Computed values

- ZnBa (Pm-3m, no. 221): r²SCAN volume of the unit cell (Z = 1) 67.90 Å³
- Sn8RbCs15Br12Cl36 (Pmm2, no. 25): r²SCAN conventional cell volume 2385 Å³, number of formula units Z 1, volume per atom 33.12 Å³
- TiMoS3Se (R3m): rVV10 unit cell volume (hexagonal axes, Z = 3) 353.1 Å³
- 3R-copper scandium oxide: PET-OMAD-S+D3(BJ) (machine-learned potential) volume of the unit cell (hexagonal axes) 147.3 Å³, number of atoms in the cell 12
- Cs2SrZnBr6 (Fm-3m): MS0 cell volume (40 atoms) 1435 Å³
- Na2WBr6 (Fm-3m): r²SCAN unit-cell volume 1070 Å³, number of formula units Z 4, volume per atom 29.71 Å³
- CrTaNaH6 (F-43m, no. 216): PBE unit cell volume (36 atoms) 262.8 Å³
- Zn6HgO7 (C2/m, no. 12): MACE-MPA-0 (machine-learned potential) volume of the unit cell (Z = 2) 316.3 Å³, volume per atom 11.30 Å³
- TiV2Si2C5 (P3m1, no. 156): PET-MAD-S 1.6 (machine-learned potential) unit cell volume (10 atoms) 113.5 Å³
- triiron tetraoxide (Fe3O4) (Cmcm, no. 63): r2SCAN+U volume of the conventional unit cell (28 atoms) 276.4 Å³, volume per atom 9.870 Å³
- PbBiVO5 (P-1): PET-OMAD-S (machine-learned potential) cell volume V (16 atoms) 249.5 Å³
- Ti2AsTe2 (R-3m): r²SCAN unit cell volume (hexagonal axes) 358.9 Å³, number of formula units Z 3, volume per atom 23.93 Å³